[r2SCAN] Ba2NiZn4 (space group I4/mmm): heat of formation = -0.1 eV atom⁻¹
[r2SCAN] Mg6Ga3Sn (space group P2_1/c), Sn-119 Mossbauer data: δIS (Sn, rel. to CaSnO3 or SnO2) = 2.04 mm/s, nuclear quadrupole splitting of Sn = -1.44 mm/s, zz component of the Sn electric-field-gradient tensor in its principal axis system = 17.2 ×10²¹ V/m², Sn-site field-gradient asymmetry parameter = 0.29
[r2SCAN+rVV10] RbAuBr4 (space group P2_1/c): m*_DOS (electrons) = 7.8 m₀, effective density of states in the conduction band at 300 K = 5.5e+20 cm^-3, energy of the next conduction band above the lowest one = 0.00 eV, hole effective mass mp* = 4.9 m₀, valence band DOS mass = 9.0 m₀, hole effective density of states (Nv) at 300 K = 6.7e+20 cm^-3
[r2SCAN+rVV10] ZrTeSe (space group P21/m), neutral Zr vacancy, Zr-rich: formation enthalpy = 5.1 eV
[r2SCAN] Ba2GaSn2 (space group C2/m): shear modulus μ = 19.6 GPa, Young's modulus of elasticity = 48.7 GPa, Poisson ratio = 0.24, volumetric mass density = 5.69 g/cm^3, bulk modulus = 30.9 GPa, universal elastic anisotropy index = 0.44
[PBEsol+DMFT at 600 K with a fixed double counting, paramagnetic] Ti3Fe3N (space group Fd-3m), double counting: fixed, bands: pbesol, kelvin: 600: energy gap from paramagnetic DMFT = 0.0 eV, DMFT mass enhancement 1/Z = 1.73, linear specific-heat coefficient γ (DMFT, per f.u.) = 31.5 mJ/(mol K²), max. long-lived local moment mz (DMFT, PM phase) = 0.89 Bohr magnetons, maximum DMFT instantaneous local moment √⟨m_z²⟩ = 1.99 Bohr magnetons
[r2SCAN] film of Pd3Al on HfO2 (remark: a learned potential made the glass): Φm of the separated electrode = 4.55 eV, work of separation W_sep without relaxation = 1.18 J/m^2
[HISS] PbGe2Si5 (space group Cm): calculated band gap Eg = 0.7 eV
[r2SCAN] Sn3PS4F3 (space group R3) (remark: signs depend on the cell's orientation): piezoelectric modulus e11 = 0.02 C/m2, piezoelectric modulus e14 = -0.09 C/m2, piezoelectric modulus e15 = -0.46 C/m2, piezoelectric modulus e22 = -0.31 C/m2, piezoelectric modulus e31 = -0.09 C/m2, piezoelectric modulus e33 = -0.54 C/m2
[r2SCAN+rVV10] Sr2VS4 (space group P2_1/m): electron effective mass along [010] = 12 m₀, me* (10° from [100]) = 12 m₀, effective electron mass at 10° to the ab-plane normal = 13 m₀
[PBEsol] NbVAl6 (space group P4/mmm): lowest ω_opt(Γ) (< 0 if imaginary) = 157.2 cm⁻¹
[r2SCAN] TlNiPu2S4 (space group Cmcm): average volume per atom = 24 A^3/atom
[PBEsol] Cu2ZnBr4 (space group P-42m), at 1.5 GPa (remark: without LO-TO splitting): top zone-centre optical mode = 219 cm⁻¹
[HSE06] beta-MoGe2 (space group I4/mmm): density of states within about 0.4 eV of the Fermi energy = 0.108 states/eV per atom
[r2SCAN with HSE06 band edges] ordered Ga0.5Al0.5P (space group R3m), point defect Si_Ga, in the growth that favours it most: formation energy (EF = Eg/2) = 0.06 eV
[r2SCAN] ScHf6N (space group C2/c): heat of formation = -0.5 eV atom⁻¹
[PBEsol] ordered Cd0.6Mg0.4Se (space group R3m), +3.6% shear strain between [1-100] and [11-20] (remark: without LO-TO splitting): top zone-centre optical mode = 303 cm⁻¹
[r2SCAN] La8Ir5Pd (space group I-4), Ir-193 Mossbauer data: mean isomer shift δ with respect to metallic iridium = 2.93 mm/s
[r2SCAN] ordered Co5Si0.5Ge0.5 (space group C2/m): mean separation ⟨d⟩ between germanium and its 12 closest neighbors = 2.526 Å, mean separation ⟨d⟩ between silicon and its 12 closest neighbors = 2.509 Å
[r2SCAN] Pu2P3N7 (space group P2_12_12): mean Pu Bader volume = 17.8 Å^3, mean P Bader volume = 3.6 Å^3, mean N Bader volume = 13.9 Å^3
[r2SCAN] Pt9ZnSn2 (space group P4/mmm): C_abs/V of a small sphere in water (400–700 nm) = 10 μm²/μm³, C_abs/V of a small sphere in water (700–1350 nm) = 2.4 μm²/μm³
[r2SCAN+rVV10 with HSE06 band edges] Ag₂GaAlTe₄ (silver gallium aluminum telluride) (space group I4̄), Tm substituting for Ag, Wyckoff position 2a (0, 0, 0) (remark: further charges may be stable): ZPL for capture of a valence-band hole (initial charge state +1) = 1.16 eV, dFC (hole capture, initial charge state +1) = 0.16 eV, mean phonon energy of the q → q + 1 hole-capture transition with q = +1 = 19 meV, lower bound on the Huang–Rhys factor S for hole capture in charge state +1 = 8.8, classical activation barrier to radiationless hole capture at a centre of charge +1 = 1.51 eV, emission peak energy for radiative hole capture in charge state +1 = 0.99 eV
[r2SCAN+rVV10] RbCrP2Se5S2 (space group C2): ΔE_hull = 1 meV atom⁻¹, cohesive energy (E_coh) = 3.43 eV atom⁻¹, volumetric mass density = 3.76 g/cm^3
[r2SCAN] Ta2V2CN (space group Imm2): volumetric mass density = 10.86 g/cm^3, average nearest-neighbor distance = 1.998 Å, lattice parameter a = 4.165 Å, b lattice parameter = 4.268 Å, cell parameter along the c axis = 8.428 Å, ⟨d⟩ from the V site to its 3 NNs = 2.061 Å